Simulation summary

We ran r²SCAN on HfNiCuAl [F-43m] and found that its interband contribution to ε2 at 0.5 eV is 4.5, its interband contribution to ε2 at 0.75 eV is 44, its interband contribution to ε2 at 1 eV is 44, its interband contribution to ε2 at 1.25 eV is 31, its interband contribution to ε2 at 1.5 eV is 24 and its interband contribution to ε2 at 2 eV is 12.
When Sc6Ge2PTe3 [C2/m] is calculated with r²SCAN, the interband contribution to ε2 at 0.5 eV is 0.46, the interband contribution to ε2 at 0.75 eV is 1.7, the interband contribution to ε2 at 1 eV is 5.6, the interband contribution to ε2 at 1.25 eV is 12, the interband contribution to ε2 at 1.5 eV is 15 and the interband contribution to ε2 at 2 eV is 14.
We ran r²SCAN on Y8NSe3S4 [R-3m] and found that its interband contribution to ε2 at 3 eV is 2.0 and its interband contribution to ε2 at 5 eV is 5.3.
When CuSc6S4 [Cmcm] is calculated with r²SCAN, the interband contribution to ε2 at 0.5 eV is 62, the interband contribution to ε2 at 0.75 eV is 35, the interband contribution to ε2 at 1 eV is 27, the interband contribution to ε2 at 1.25 eV is 27, the interband contribution to ε2 at 1.5 eV is 19 and the interband contribution to ε2 at 2 eV is 9.4.
When iron palladium [P4/nmm] is calculated with r²SCAN, the interband contribution to ε2 at 0.5 eV is 60, the interband contribution to ε2 at 0.75 eV is 50, the interband contribution to ε2 at 1 eV is 34, the interband contribution to ε2 at 1.25 eV is 22, the interband contribution to ε2 at 1.5 eV is 26 and the interband contribution to ε2 at 2 eV is 20.
We ran r²SCAN on Ti2RhPtAl2 [P-6m2] and found that its interband contribution to ε2 at 0.5 eV is 99, its interband contribution to ε2 at 0.75 eV is 65, its interband contribution to ε2 at 1 eV is 44, its interband contribution to ε2 at 1.25 eV is 33, its interband contribution to ε2 at 1.5 eV is 26 and its interband contribution to ε2 at 2 eV is 21.
We ran r²SCAN on YGaSn [I4_1md] and found that its interband contribution to ε2 at 0.5 eV is 65, its interband contribution to ε2 at 0.75 eV is 49, its interband contribution to ε2 at 1 eV is 31, its interband contribution to ε2 at 1.25 eV is 27, its interband contribution to ε2 at 1.5 eV is 26 and its interband contribution to ε2 at 2 eV is 17.
When Ni2AsTe [P-6m2] is calculated with r²SCAN, the interband contribution to ε2 at 0.5 eV is 129, the interband contribution to ε2 at 0.75 eV is 60, the interband contribution to ε2 at 1 eV is 37, the interband contribution to ε2 at 1.25 eV is 28, the interband contribution to ε2 at 1.5 eV is 21 and the interband contribution to ε2 at 2 eV is 14.
We ran r²SCAN on TiCo2Pt [P4/mmm] and found that its interband contribution to ε2 at 3 eV is 28 and its interband contribution to ε2 at 5 eV is 6.7.
We ran r²SCAN on Mg4Pd2Cu [R-3m] and found that its interband contribution to ε2 at 0.5 eV is 79, its interband contribution to ε2 at 0.75 eV is 66, its interband contribution to ε2 at 1 eV is 42, its interband contribution to ε2 at 1.25 eV is 26, its interband contribution to ε2 at 1.5 eV is 15 and its interband contribution to ε2 at 2 eV is 6.9.
When Sc3Mg4Au4 [Immm] is calculated with r²SCAN, the interband contribution to ε2 at 3 eV is 8.4 and the interband contribution to ε2 at 5 eV is 6.1.
We ran r²SCAN on Ca4Zn2In [R-3m] and found that its interband contribution to ε2 at 0.5 eV is 63, its interband contribution to ε2 at 0.75 eV is 52, its interband contribution to ε2 at 1 eV is 50, its interband contribution to ε2 at 1.25 eV is 24, its interband contribution to ε2 at 1.5 eV is 17 and its interband contribution to ε2 at 2 eV is 7.8.
When La2BiSb [R-3m] is calculated with r2SCAN+rVV10, the interband contribution to ε2 at 0.5 eV is 5.6, the interband contribution to ε2 at 0.75 eV is 12, the interband contribution to ε2 at 1 eV is 12, the interband contribution to ε2 at 1.25 eV is 13, the interband contribution to ε2 at 1.5 eV is 12 and the interband contribution to ε2 at 2 eV is 9.3.
We ran r²SCAN on SmZnGa [P63/mmc] and found that its interband contribution to ε2 at 3 eV is 11 and its interband contribution to ε2 at 5 eV is 11.
When ZrTa3Nb4 [P4/mmm] is calculated with r²SCAN, the interband contribution to ε2 at 0.5 eV is 61, the interband contribution to ε2 at 0.75 eV is 20, the interband contribution to ε2 at 1 eV is 17, the interband contribution to ε2 at 1.25 eV is 15, the interband contribution to ε2 at 1.5 eV is 12 and the interband contribution to ε2 at 2 eV is 9.3.
When Au4Zn2Ga [Cmcm] is calculated with r²SCAN, the interband contribution to ε2 at 0.5 eV is 63, the interband contribution to ε2 at 0.75 eV is 43, the interband contribution to ε2 at 1 eV is 24, the interband contribution to ε2 at 1.25 eV is 20, the interband contribution to ε2 at 1.5 eV is 25 and the interband contribution to ε2 at 2 eV is 19.
We ran r²SCAN on TaSiAs [P4/nmm] and found that its interband contribution to ε2 at 3 eV is 26 and its interband contribution to ε2 at 5 eV is 15.
We ran r²SCAN on Rh2IrPd [R-3m] and found that its interband contribution to ε2 at 3 eV is 15 and its interband contribution to ε2 at 5 eV is 4.2.
We ran r²SCAN on YFeRu [Imma] and found that its interband contribution to ε2 at 0.5 eV is 61, its interband contribution to ε2 at 0.75 eV is 45, its interband contribution to ε2 at 1 eV is 44, its interband contribution to ε2 at 1.25 eV is 41, its interband contribution to ε2 at 1.5 eV is 34 and its interband contribution to ε2 at 2 eV is 24.
We ran r²SCAN on La2AgIn8 [P4/mmm] and found that its interband contribution to ε2 at 3 eV is 9.0 and its interband contribution to ε2 at 5 eV is 5.9.
When Sc4CoAu3 [P4/mmm] is calculated with r²SCAN, the interband contribution to ε2 at 3 eV is 8.8 and the interband contribution to ε2 at 5 eV is 7.1.
When CaMgAg4 [P6/mmm] is calculated with r²SCAN, the interband contribution to ε2 at 0.5 eV is 17, the interband contribution to ε2 at 0.75 eV is 27, the interband contribution to ε2 at 1 eV is 15, the interband contribution to ε2 at 1.25 eV is 9.9, the interband contribution to ε2 at 1.5 eV is 20 and the interband contribution to ε2 at 2 eV is 7.5.
We ran r²SCAN on SrNi2Rh [R-3m] and found that its interband contribution to ε2 at 0.5 eV is 31, its interband contribution to ε2 at 0.75 eV is 30, its interband contribution to ε2 at 1 eV is 57, its interband contribution to ε2 at 1.25 eV is 42, its interband contribution to ε2 at 1.5 eV is 24 and its interband contribution to ε2 at 2 eV is 14.
When CaMg3Ga [P2_1/m] is calculated with r²SCAN, the interband contribution to ε2 at 3 eV is 8.1 and the interband contribution to ε2 at 5 eV is 2.8.
When Sc6GeTe3S2 [C2/m] is calculated with r²SCAN, the interband contribution to ε2 at 0.5 eV is 31, the interband contribution to ε2 at 0.75 eV is 8.8, the interband contribution to ε2 at 1 eV is 4.3, the interband contribution to ε2 at 1.25 eV is 6.0, the interband contribution to ε2 at 1.5 eV is 13 and the interband contribution to ε2 at 2 eV is 11.
We ran r²SCAN on Y4ZrCu5 [P4/mmm] and found that its interband contribution to ε2 at 3 eV is 7.3 and its interband contribution to ε2 at 5 eV is 8.7.
We ran r²SCAN on Mg8Ni2Ir [C2/m] and found that its interband contribution to ε2 at 3 eV is 12 and its interband contribution to ε2 at 5 eV is 4.2.
When CaLa2SiN [P4/mmm] is calculated with r²SCAN, the interband contribution to ε2 at 0.5 eV is 16, the interband contribution to ε2 at 0.75 eV is 11, the interband contribution to ε2 at 1 eV is 9.1, the interband contribution to ε2 at 1.25 eV is 7.0, the interband contribution to ε2 at 1.5 eV is 7.3 and the interband contribution to ε2 at 2 eV is 11.
We ran r²SCAN on La2NiCu3Si4 [P-4m2] and found that its interband contribution to ε2 at 3 eV is 13 and its interband contribution to ε2 at 5 eV is 10.
We ran r²SCAN on YMg4Ag [P-62m] and found that its interband contribution to ε2 at 0.5 eV is 81, its interband contribution to ε2 at 0.75 eV is 61, its interband contribution to ε2 at 1 eV is 39, its interband contribution to ε2 at 1.25 eV is 30, its interband contribution to ε2 at 1.5 eV is 24 and its interband contribution to ε2 at 2 eV is 17.
When CaHfBi [P4/nmm] is calculated with r2SCAN+rVV10, the interband contribution to ε2 at 3 eV is 15 and the interband contribution to ε2 at 5 eV is 7.8.
When MoGaAl [P1] is calculated with r²SCAN, the interband contribution to ε2 at 0.5 eV is 52, the interband contribution to ε2 at 0.75 eV is 36, the interband contribution to ε2 at 1 eV is 25, the interband contribution to ε2 at 1.25 eV is 24, the interband contribution to ε2 at 1.5 eV is 21 and the interband contribution to ε2 at 2 eV is 23.